DFT results

Calculations on a neutral oxygen-site vacancy (VO) in O$_{4}$SeTe in Cc (Wyckoff position 4a at (0.31, 0.11, 0.31), O-rich limit) with r²SCAN yield a formation energy before relaxation of 2.62 eV and a change in net magnetic moment of 0.0 Bohr magnetons.

With r²SCAN, we obtain for a neutral manganese-site vacancy (VMn) in low-temperature Al$_{11}$Mn$_{4}$ (under Mn-rich conditions, 2i site with fractional coordinates 0.32, 0.86, 0.6) a formation energy before relaxation of 1.87 eV and a change in net magnetic moment of -4.1 Bohr magnetons.

With r²SCAN, we obtain for a neutral oxygen-site vacancy (VO) in Ca$_{3}$LiO$_{6}$Os in R-3c (μ_O at the O-rich limit) a formation energy before relaxation of 5.55 eV and a change in net magnetic moment of 0.0 Bohr magnetons.

With r²SCAN, we obtain for a neutral As vacancy in SrAl2As2 in P63/mmc (As-rich) a formation energy before relaxation of 4.32 eV and a change in net magnetic moment of 1 Bohr magnetons.

Calculations on a neutral tantalum-site vacancy (VTa) in L12 Rh$_{3}$Ta (μ_Ta at the Ta-rich limit) with r²SCAN yield a formation energy before relaxation of 4.79 eV and a change in net magnetic moment of 0.0 Bohr magnetons.

Calculations on a neutral oxygen-site vacancy (VO) in BaO$_{5}$Sr$_{4}$ in C2/m (Wyckoff 2c, x = 0, y = 0, z = 0.5, oxygen-rich) with r²SCAN yield a formation energy before relaxation of 6.96 eV and a change in net magnetic moment of 0.0 Bohr magnetons.

Calculations on a neutral indium-site vacancy (VIn) in chalcopyrite copper indium sulfide in I-42d (μ_In at the In-rich limit) with r²SCAN yield a formation energy before relaxation of 3.58 eV.

Calculations on a neutral tellurium-site vacancy (VTe) in CCaO$_{5}$Te in Pbca (μ_Te at the Te-rich limit) with r²SCAN yield a formation energy before relaxation of 9.85 eV and a change in net magnetic moment of 2 Bohr magnetons.

With r²SCAN, we obtain for a neutral ruthenium-site vacancy (VRu) in Ge$_{3}$Ru$_{2}$ in P-4c2 (Wyckoff position 2a at (0, 0, 0.25), Ru-rich limit) a formation energy before relaxation of 3.22 eV and a change in net magnetic moment of 0.0 Bohr magnetons.

With r²SCAN, we obtain for a neutral scandium-site vacancy (VSc) in full-Heusler Pd$_{2}$ScSn (μ_Sc at the Sc-rich limit) a formation energy before relaxation of 3.00 eV and a change in net magnetic moment of 0.0 Bohr magnetons.

Calculations on a neutral hafnium-site vacancy (VHf) in Hf$_{2}$Te$_{3}$ in R-3 (Wyckoff position 3a at (0, 0, 0), Hf-rich limit) with r2SCAN+rVV10 yield a formation energy before relaxation of 0.30 eV.

Calculations on a neutral zinc-site vacancy (VZn) in GeNi$_{2}$Zn in Fm-3m (μ_Zn at the Zn-rich limit) with r²SCAN (remark: ends as Ni on Zn's site beside a vacancy of Ni) yield a formation energy before relaxation of 0.72 eV and a change in net magnetic moment of 0.0 Bohr magnetons.

With r²SCAN, we obtain for a neutral nickel-site vacancy (VNi) in lanthanum nickel borocarbide in I4/mmm (μ_Ni at the Ni-rich limit) a formation energy before relaxation of 1.82 eV and a change in net magnetic moment of 0.0 Bohr magnetons.

Calculations on a neutral oxygen-site vacancy (VO) in C$_{12}$H$_{11}$CdCl$_{2}$N$_{5}$O$_{3}$ in P-1 (under O-rich conditions, 2i site with fractional coordinates 0.09, 0.29, 0.13) with r2SCAN+rVV10 yield a formation energy before relaxation of 1.76 eV and a change in net magnetic moment of 0.0 Bohr magnetons.

With r²SCAN, we obtain for a neutral zinc-site vacancy (VZn) in EuGeZn in P6$_{3}$/mmc (μ_Zn at the Zn-rich limit) a formation energy before relaxation of 1.36 eV and a change in net magnetic moment of -1.6 Bohr magnetons.

With r²SCAN, we obtain for a neutral tin-site vacancy (VSn) in inverse spinel magnesium orthostannate in Imma (μ_Sn at the Sn-rich limit) a formation energy before relaxation of 12.14 eV and a change in net magnetic moment of 0.0 Bohr magnetons.